formula  symmetry  functional  highest polar longitudinal frequency [cm-1]
triclinic Zr$_5$Mg$_2$O$_{12}$  P$\bar{1}$  r²SCAN  761
orthorhombic Sn$_2$Sr$_3$Ba  Pmc2$_1$  r²SCAN  144
tetragonal GaNi$_2$Zr$_2$Sb  I$\bar{4}$2d  r²SCAN  267
orthorhombic TiP$_2$S$_6$  Fdd2  r²SCAN and r²SCAN+rVV10  623